First-principles data

crystal  space group  theory  result
rhombohedral ZrLaAs₂  R3̄m  DFT (r2SCAN)  interband part of Im ε(ω) at a photon energy of 3 eV 10; interband part of Im ε(ω) at a photon energy of 5 eV 10
triclinic AlGaCdSe₃S  P1  r2SCAN+rVV10 shifted to the HSE06 gap  index of refraction at 589 nm for light polarized 22° from the c-axis 2.53; refractive index at 589 nm in a direction 9° from the a axis 2.56; principal refractive index at 589 nm (17° from b) 2.57